Simulation summary

## Sb2CNH3F14 (P21/m)
r2SCAN+rVV10 results
volume of the conventional unit cell: 512.0 Å³
number of formula units Z: 2

## ThAl2C2 (P-3m1)
vdW-DF-cx results
unit-cell volume: 67.85 Å³
number of formula units Z: 1

## perovskite potassium magnesium fluoride
DFT-PBEsol results
cell volume (Z = 1): 63.26 Å³

## bismuthinite (bismuth sulfide)
rVV10 results
volume of the conventional unit cell (20 atoms): 520.0 Å³